Simulation summary

## AgNbO3 in R-3
r²SCAN shifted to the HSE06 gap results
refractive index at long wavelengths: 2.21
electronic permittivity: 4.87
refractive index at 589 nm: 2.28
birefringence at long wavelengths: 0.108
birefringence at 589 nm: 0.112
Abbe number: 21

## HfCdGeO₅ in C2/c
r²SCAN shifted to the HSE06 gap results
refractive index at long wavelengths: 1.90
electronic permittivity: 3.62
refractive index at 589 nm: 1.94
birefringence at long wavelengths: 0.041
birefringence at 589 nm: 0.043
Abbe number: 38

## LuBiO4 in C2/c
r²SCAN shifted to the HSE06 gap results
refractive index at long wavelengths: 2.31
electronic permittivity: 5.36
refractive index at 589 nm: 2.57
birefringence at long wavelengths: 0.147
birefringence at 589 nm: 0.238
onset of direct absorption at 1 per μm: 2.15 eV

## Na₂BaHgF₈ (sodium barium mercury fluoride) in P2/m
r²SCAN shifted to the HSE06 gap results
refractive index at long wavelengths: 1.95
electronic permittivity: 3.82
refractive index at 589 nm: 2.00
birefringence at long wavelengths: 0.271
birefringence at 589 nm: 0.576
onset of direct absorption at 1 per μm: 1.20 eV

## RbNa8Ga3P6 in Pnma
r²SCAN shifted to the HSE06 gap results
refractive index at long wavelengths: 2.59
electronic permittivity: 6.71
refractive index at 589 nm: 3.11
birefringence at long wavelengths: 0.586
birefringence at 589 nm: 1.067
onset of direct absorption at 1 per μm: 1.70 eV

## CsCu(SO4)2 in P-1
r²SCAN shifted to the HSE06 gap results
refractive index at long wavelengths: 2.04
electronic permittivity: 4.16
refractive index at 589 nm: 2.65
birefringence at long wavelengths: 0.662
birefringence at 589 nm: 1.590
onset of direct absorption at 1 per μm: 2.24 eV

## ordered Mg₀.₄Hg₀.₂Zn₀.₄Se in I-4m2
r²SCAN+rVV10 shifted to the HSE06 gap results
refractive index at long wavelengths: 2.43
electronic permittivity: 5.91
refractive index at 589 nm: 2.74
birefringence at long wavelengths: 0.002
birefringence at 589 nm: 0.071
onset of direct absorption at 1 per μm: 1.96 eV

## Mo₂Mn₂NaO₁₀H₃ in C2/m
r²SCAN+U shifted to the HSE06 gap results
refractive index at long wavelengths: 1.95
electronic permittivity: 3.81
refractive index at 589 nm: 2.02
birefringence at long wavelengths: 0.108
birefringence at 589 nm: 0.124
Abbe number: 19

## dysprosium aluminoborate in R32
r²SCAN shifted to the HSE06 gap results
refractive index at long wavelengths: 1.72
electronic permittivity: 2.95
refractive index at 589 nm: 1.73
birefringence at long wavelengths: 0.059
birefringence at 589 nm: 0.061
Abbe number: 79

## SnGe₂S₆ in C2/c
r²SCAN+rVV10 shifted to the HSE06 gap results
refractive index at long wavelengths: 2.44
electronic permittivity: 5.94
refractive index at 589 nm: 2.60
birefringence at long wavelengths: 0.131
birefringence at 589 nm: 0.137
Abbe number: 11

## ScAuOSe in P222₁
r²SCAN shifted to the HSE06 gap results
refractive index at long wavelengths: 2.65
electronic permittivity: 7.01
refractive index at 589 nm: 2.93
birefringence at long wavelengths: 0.017
birefringence at 589 nm: 0.141
onset of direct absorption at 1 per μm: 2.43 eV

## lithium rhenate(VII) in P-1
r²SCAN shifted to the HSE06 gap results
refractive index at long wavelengths: 1.88
electronic permittivity: 3.54
refractive index at 589 nm: 1.92
birefringence at long wavelengths: 0.018
birefringence at 589 nm: 0.020
Abbe number: 30

## BaYbCN₂Cl₂ in Cm
r²SCAN shifted to the HSE06 gap results
refractive index at long wavelengths: 1.85
electronic permittivity: 3.43
refractive index at 589 nm: 1.92
birefringence at long wavelengths: 0.210
birefringence at 589 nm: 0.224
Abbe number: 12

## CaV₂O₄ (calcium vanadium oxide) in P2₁/c
r²SCAN+U shifted to the HSE06 gap results
refractive index at long wavelengths: 2.16
electronic permittivity: 4.65
refractive index at 589 nm: 2.25
birefringence at long wavelengths: 0.101
birefringence at 589 nm: 0.141
Abbe number: 12

## Ca₂TbUO₆ (calcium terbium uranium oxide) in R3
r²SCAN+U shifted to the HSE06 gap results
refractive index at long wavelengths: 1.93
electronic permittivity: 3.72
refractive index at 589 nm: 1.97
birefringence at long wavelengths: 0.017
birefringence at 589 nm: 0.017
Abbe number: 37

## GaCl2 in Pnna
r²SCAN+rVV10 shifted to the HSE06 gap results
refractive index at long wavelengths: 1.88
electronic permittivity: 3.55
refractive index at 589 nm: 1.93
birefringence at long wavelengths: 0.033
birefringence at 589 nm: 0.037
Abbe number: 26

## RbCuInCl6 in C2
r²SCAN+rVV10 shifted to the HSE06 gap results
refractive index at long wavelengths: 1.70
electronic permittivity: 2.88
refractive index at 589 nm: 1.73
birefringence at long wavelengths: 0.099
birefringence at 589 nm: 0.120
Abbe number: 26

## MnSn₄Te₅ (manganese tin telluride) in I4
r²SCAN+rVV10 shifted to the HSE06 gap results
refractive index at long wavelengths: 5.78
electronic permittivity: 33.5
refractive index at 589 nm: 4.32
birefringence at long wavelengths: 0.318
birefringence at 589 nm: 1.004
onset of direct absorption at 1 per μm: 0.86 eV

## Hf₂ON₂ in P1
r²SCAN shifted to the HSE06 gap results
refractive index at long wavelengths: 2.47
electronic permittivity: 6.12
refractive index at 589 nm: 2.57
birefringence at long wavelengths: 0.022
birefringence at 589 nm: 0.025
Abbe number: 21

## Ca₂CrVO₆ (calcium chromium vanadium oxide) in P2₁/c
r²SCAN+U shifted to the HSE06 gap results
refractive index at long wavelengths: 2.55
electronic permittivity: 6.50
refractive index at 589 nm: 2.93
birefringence at long wavelengths: 0.034
birefringence at 589 nm: 0.061
onset of direct absorption at 1 per μm: 2.43 eV

## ordered Sr₀.₅Ca₀.₅MnO₃ in I-42m
r²SCAN+U shifted to the HSE06 gap results
refractive index at long wavelengths: 2.61
electronic permittivity: 6.80
refractive index at 589 nm: 3.00
birefringence at long wavelengths: 0.025
birefringence at 589 nm: 0.067
onset of direct absorption at 1 per μm: 2.49 eV

## ordered Rb₀.₅Li₀.₅AcO₂ in Cmcm
r²SCAN shifted to the HSE06 gap results
refractive index at long wavelengths: 1.85
electronic permittivity: 3.43
refractive index at 589 nm: 1.88
birefringence at long wavelengths: 0.014
birefringence at 589 nm: 0.016
Abbe number: 37

## Na3Ca2RuO6 in C2/m
r²SCAN shifted to the HSE06 gap results
refractive index at long wavelengths: 2.00
electronic permittivity: 4.01
refractive index at 589 nm: 2.09
birefringence at long wavelengths: 0.062
birefringence at 589 nm: 0.068
Abbe number: 13

## C₁₃H₁₃Cl₂CuN₃OS in P-1
r²SCAN+rVV10 shifted to the HSE06 gap results
refractive index at long wavelengths: 1.84
electronic permittivity: 3.39
refractive index at 589 nm: 1.91
birefringence at long wavelengths: 0.376
birefringence at 589 nm: 0.427
onset of direct absorption at 1 per μm: 2.29 eV

## zinc telluride in F-43m
r²SCAN shifted to the HSE06 gap + spin-orbit coupling results
refractive index at long wavelengths: 2.73
electronic permittivity: 7.45
refractive index at 589 nm: 3.06
onset of direct absorption at 1 per μm: 2.14 eV
calculated onset above band gap: 0.09 eV
onset of direct absorption at 10 per μm: 3.18 eV
experimental value: refractive index = 2.8 (zincblende, at 1030 nm), electronic permittivity = 7.3 (optical dielectric constant)

## Ca2Bi2Se5 in P-3m1
r²SCAN+rVV10 shifted to the HSE06 gap results
refractive index at long wavelengths: 3.10
electronic permittivity: 9.60
refractive index at 589 nm: 3.73
birefringence at long wavelengths: 0.152
birefringence at 589 nm: 0.388
onset of direct absorption at 1 per μm: 1.93 eV

## Cd₂P₆O₁₇ in P2₁/c
r²SCAN shifted to the HSE06 gap results
refractive index at long wavelengths: 1.56
electronic permittivity: 2.43
refractive index at 589 nm: 1.57
birefringence at long wavelengths: 0.022
birefringence at 589 nm: 0.022
Abbe number: 77

## Pa₆CCl₁₅ in I4mm
r²SCAN+rVV10 shifted to the HSE06 gap results
refractive index at long wavelengths: 2.68
electronic permittivity: 7.18
refractive index at 589 nm: 1.94
birefringence at long wavelengths: 0.064
birefringence at 589 nm: 0.217
onset of direct absorption at 1 per μm: 1.15 eV

## CsH₂PO₃Se in Cm
r²SCAN shifted to the HSE06 gap results
refractive index at long wavelengths: 1.72
electronic permittivity: 2.96
refractive index at 589 nm: 1.75
birefringence at long wavelengths: 0.141
birefringence at 589 nm: 0.153
Abbe number: 37

## KNpTe₂ (potassium neptunium telluride) in R-3m
r²SCAN+rVV10 shifted to the HSE06 gap results
refractive index at long wavelengths: 2.54
electronic permittivity: 6.47
refractive index at 589 nm: 3.12
birefringence at long wavelengths: 0.401
birefringence at 589 nm: 1.165
onset of direct absorption at 1 per μm: 1.74 eV

## C₁₂H₁₈IN in P2₁
r²SCAN+rVV10 shifted to the HSE06 gap results
refractive index at long wavelengths: 1.73
electronic permittivity: 2.99
refractive index at 589 nm: 1.76
birefringence at long wavelengths: 0.161
birefringence at 589 nm: 0.183
Abbe number: 28

## CsNaPdSb₂ (cesium sodium palladium antimonide) in Cmcm
r²SCAN+rVV10 shifted to the HSE06 gap results
refractive index at long wavelengths: 3.57
electronic permittivity: 12.7
refractive index at 589 nm: 2.70
birefringence at long wavelengths: 0.238
birefringence at 589 nm: 1.363
onset of direct absorption at 1 per μm: 1.08 eV